formula & symmetry & method & remark & result \\
\hline
CuSc2O4 & P21/m & DFT-r2SCAN & - & net moment 0.00 μB/formula unit \\
Gd3Ni3AlGa2 & Amm2 & DFT-PBEsol & another spin order may be lower & net moment 21.36 μB/formula unit \\
Cr2AlC & C2/m & PBEsol+SOC & another spin order may be lower & net magnetic moment 1.32 μB/formula unit \\
La3Co4Si2B2Br & I-4m2 & DFT-r2SCAN & - & total magnetic moment 0.00 μB per formula unit \\
InGa2AlBi2Sb2 & R3m & DFT-r2SCAN & - & magnetic moment 0.00 μB per formula unit \\
Ag3Cu5O4 & C2/m & r²SCAN+U & - & magnetic moment 0.00 μB/formula unit \\
Al2V2Re2O15 & R32 & DFT-r2SCAN & - & magnetic moment 0.00 μB per formula unit \\
Co2RuNiCu3 & Amm2 & DFT-PBEsol & another spin order may be lower & net moment per formula unit 1.44 μB \\
PbGe2I6 & R-3m & HSE06+D3 & - & total magnetic moment per formula unit 0.00 μB \\
Sr3Rh8B6 & Fmmm & DFT-r2SCAN & - & total magnetic moment per formula unit 0.00 μB \\
CaV3O5 & Cmcm & DFT-HSE06 & - & magnetic moment 0.00 μB/formula unit \\
RbAlF4 & P4/mmm & r²SCAN+rVV10 & - & total spin moment 0.00 μB per formula unit \\
K12Zn5GeS12 & P1 & DFT-HSE06 & - & magnetic moment per formula unit 0.00 μB \\
manganese disulfide & Fd-3m & DFT-PBE & - & magnetic moment 2.86 μB/formula unit \\
Zr2Ni2GaSb & I-42d & DFT-r2SCAN & - & net magnetic moment 0.00 μB/formula unit \\
MnFe2Ni3 & P4/mmm & MS1 & another spin order may be lower & magnetic moment 12.05 μB/formula unit \\
MnFePd3Pt3 & Amm2 & DFT (LDA) & another spin order may be lower & total magnetization 8.46 μB per formula unit \\
Li3SiBO5 & Pna21 & DFT-r2SCAN & - & magnetic moment per formula unit 0.00 μB \\
Cr3Si & Pm-3n & DFT-PBE & - & magnetic moment 0.00 μB/formula unit \\
Ba2Cu2Te4O11Br2 & P-1 & DFT-r2SCAN & - & total spin moment per formula unit 0.00 μB \\
Ti3SnC & Cmcm & DFT-r2SCAN & - & net magnetic moment 0.00 μB per formula unit \\
Cu3Ga & Fm-3m & DFT-r2SCAN & - & total spin moment per formula unit 0.00 μB \\
ThZr2O6 & C2/m & DFT-r2SCAN & - & magnetic moment per formula unit 0.00 μB \\
Li4TaN3 & Ibca & DFT-r2SCAN & - & net moment per formula unit 0.00 μB \\